{"compound": "Ni₂PdY₆", "space_group": "Immm, No. 71", "method": "DFT-r2SCAN", "ρλ along the worst axis [×10⁻¹⁶ Ω m²]": 53.9}
{"compound": "SrCrO4", "space_group": "I41/a", "system": "at 300 K", "method": "DFT-r2SCAN", "lattice thermal conductivity (kL) [W/(m·K)]": 2.7, "lattice thermal conductivity κl in the absence of isotopic disorder [W/(m·K)]": 2.7, "lattice thermal conductivity at a grain size of 100 nm [W/(m·K)]": 2.3, "phonon thermal diffusivity [mm²/s]": 1.2, "volumetric heat capacity at constant volume [MJ/(m³ K)]": 2.22, "anharmonic phonon linewidth as a percentage of phonon frequency (weighted by heat capacity)": 2.5}